Calculated properties

At the r2SCAN level, ZrCoCuAl (F-43m) shows a unit cell volume of 234.4 Å³, a number of formula units Z of 4 and a volume per atom of 14.65 Å³. According to r2SCAN+rVV10, Rb3SrCa2Cl9 (P-3m1) has a unit cell volume (15 atoms) of 478.4 Å³ and a volume per atom of 31.89 Å³. According to LDA, LaAuNiZn (R3m, No. 160) has a unit cell volume (hexagonal axes) of 228.6 Å³ and a number of atoms in the cell of 12. According to PBEsol, ZrGeO4 (I-4m2, No. 119) has a unit cell volume (12 atoms) of 152.3 Å³. At the PBEsol level, Sc3CuPt (P2/m, No. 10) shows a unit cell volume of 195.4 Å³ and a number of atoms in the cell of 10. At the r2SCAN+rVV10 level, BiTeBr (P3m1, No. 156) shows a unit cell volume of 105.2 Å³ and a number of formula units Z of 1. According to PBEsol, Nb4AlC2As (P-6m2, No. 187) has a unit cell volume (8 atoms) of 113.7 Å³. According to HSE06, CaAgZnSi2 (I-4m2, No. 119) has a unit cell volume of 186.7 Å³, a number of formula units Z of 2 and a volume per atom of 18.67 Å³. According to PBE+D3(BJ), ZrSSe (R3m, No. 160) has a unit cell volume (hexagonal axes) of 207.5 Å³ and a number of formula units Z of 3. At the r2SCAN level, ThPaSbN2 (I4mm, No. 107) shows a unit cell volume (10 atoms) of 202.7 Å³. According to r2SCAN, NaAl2Ge2 (P6_3/mmc, No. 194) has a unit cell volume of 216.0 Å³, a number of atoms in the cell of 10 and a volume per atom of 21.60 Å³. According to r2SCAN, PuCuAl (P-62m, No. 189) has a unit cell volume of 171.7 Å³ and a number of atoms in the cell of 9. At the PET-OMat-S (machine-learned potential) level, Rh3Ni2Pt2 (Cmcm) shows a unit cell volume (28 atoms) of 383.3 Å³. At the LDA level, Cd2SSe (P-4m2, No. 115) shows a unit cell volume of 205.4 Å³ and a number of formula units Z of 2. At the PBE+U level, SrLu2MnF10 (I4/mmm, No. 139) shows a unit cell volume of 719.6 Å³ and a number of atoms in the cell of 56. At the r2SCAN+rVV10 level, Li3Cu2Ga5Se10 (C222, No. 21) shows a unit cell volume (40 atoms) of 889.2 Å³.